DFT results

We ran r2SCAN+rVV10 on nickel telluride (Ni5Te3) (I4/mmm, no. 139) and found that its magnetic moment per formula unit is 0.00 μB.
When Cs2CaMgCl6 (Fm-3m) is calculated with r2SCAN+rVV10, the net magnetic moment is 0.00 μB per formula unit.
When BaMnGe (P4/nmm) is calculated with r2SCAN, the magnetic moment is 0.00 μB per formula unit.
We ran PBE+U on LiMn2PbF9 (C2/c) (remark: another spin order may be lower) and found that its net moment per formula unit is 8.00 μB.
We ran PBEsol on magnesium gadolinium oxide (MgGd3O) (R-3m, no. 166) and found that its total magnetic moment per formula unit is 0.00 μB.
We ran r2SCAN on intermetallic Sr2Pd (Pa-3, no. 205) and found that its net magnetic moment is 0.00 μB/formula unit.
When zirconium iron phosphide (ZrFeP) (Pnma, no. 62) is calculated with r2SCAN, the net magnetic moment is 1.00 μB per formula unit.
We ran PBE on cesium palladium selenide (Cs2Pd3Se4) (Fmmm, no. 69) and found that its net moment per formula unit is 0.00 μB.
When Rb2Ir2Pt2GeSiAs2 (C2, no. 5) is calculated with PBEsol, the total spin moment per formula unit is 0.00 μB.
We ran rev-vdW-DF2 on MgSn2P2 (R-3m) and found that its net magnetic moment per f.u. is 0.00 μB.
When hafnium copper silicide (Hf3CuSi3) (C2/m, no. 12) is calculated with r2SCAN, the magnetic moment per formula unit is 0.00 μB.
When Pb2SeS (R-3m, no. 166) is calculated with r2SCAN+rVV10, the net magnetic moment is 0.00 μB per formula unit.